Simulation summary

compound & space group & method & photon energy hν at the 10 per micron onset of direct absorption [eV] & α$_{direct}$ at λ = 589 nm [per μm] & ideal solar cell efficiency η (thickness L = 0.5 μm, direct absorption) [%] \\
\hline
Rb$_2$LiNpCl$_6$ & No. 225 & r²SCAN+rVV10 shifted to the HSE06 gap & 4.91 & 0.00 & 0.1 \\